| Crystal | Symmetry | Functional | Result |
|---|---|---|---|
| CsGaTe2 | C2/c | r2SCAN | unit cell volume (16 atoms) 672.6 Å³ |
| C2Hf3ScSe2 | P3m1 | r2SCAN | unit-cell volume (Z = 1) 127.6 Å³ |
| rock-salt SrO | Fm-3m | AM05 | unit cell volume 135.5 Å³; number of atoms in the cell 8; volume per atom 16.94 Å³ |
| wurtzite InSb | - | PBEsol | unit cell volume (4 atoms) 137.5 Å³; volume per atom 34.37 Å³ |
| Ag3Br3Cl2 | Cm | r2SCAN | unit cell volume (Z = 2) 425.3 Å³ |
| H6K2NaRh | Fm-3m | r2SCAN | cell volume 516.0 Å³; number of atoms in the cell 40; volume per atom 12.90 Å³ |
| Sr3SiO | Pnma | r2SCAN+rVV10 | unit cell volume 507.2 Å³; number of formula units Z 4; volume per atom 25.36 Å³ |
| MgTaSn | P4/nmm | r2SCAN | unit cell volume 126.1 Å³; number of formula units Z 2; volume per atom 21.01 Å³ |
| GaInN2 | P-4m2 | GFN1-xTB (tight binding) | unit cell volume (4 atoms) 59.33 Å³ |
| Ni2Mo2AgCu3 | P4mm | PBEsol | unit cell volume 101.9 Å³; number of atoms in the cell 8 |
| N2NaNb | P2/c | r2SCAN | unit cell volume (8 atoms) 97.12 Å³; volume per atom 12.14 Å³ |
| As4Ga4HgSe | R3m | r2SCAN+rVV10 | unit-cell volume (hexagonal axes) 707.1 Å³; number of atoms in the cell 30 |
| elpasolite Cs2NaLuCl6 | Fm-3m | r2SCAN+rVV10 | volume of the conventional unit cell (Z = 4) 1174 Å³; volume per atom 29.36 Å³ |
| Ti2Ni3Cu3 | R32 | r2SCAN | cell volume V (hexagonal axes, 24 atoms) 292.3 Å³; volume per atom 12.18 Å³ |
| Co4Ni3Ru | C2/m | PBEsol | cell volume V (16 atoms) 173.5 Å³; volume per atom 10.84 Å³ |
| Ca2InZn2 | Immm | r2SCAN | unit cell volume 241.5 Å³; number of atoms in the cell 10 |
| PaAu2Pb | Fm-3m | r2SCAN | cell volume (Z = 4) 367.0 Å³; volume per atom 22.94 Å³ |
| In2PSb | C2/m | BEEF-vdW | unit cell volume 205.4 Å³; number of formula units Z 2 |
| PbCu2Pd4O8 | I4/mmm | r2SCAN | cell volume V 425.7 Å³; number of atoms in the cell 30 |
| BC4CuN4 | P-43m | HSE06 | unit cell volume 160.9 Å³; number of atoms in the cell 10 |
| Al13Hf2Mg2Sc3 | P4/mmm | r2SCAN | cell volume V 349.2 Å³; number of formula units Z 1; volume per atom 17.46 Å³ |
| CoEuZn3 | Pm-3m | PBEsol | conventional cell volume 93.78 Å³; number of formula units Z 1; volume per atom 18.76 Å³ |
| InK3La4Se8 | R-3m | r2SCAN+rVV10 | volume of the unit cell (hexagonal axes) 1520 Å³; number of atoms in the cell 48 |
| AsB3InN3 | Pmm2 | LDA | conventional cell volume 144.6 Å³; number of atoms in the cell 8; volume per atom 18.08 Å³ |